First-principles data

When the Eu-Ca-Sn compound EuCa2Sn4 (space group #71) is calculated with MACE-MPA-0 (machine-learned potential), the unit cell volume is 431.8 Å³ and the number of formula units Z is 2.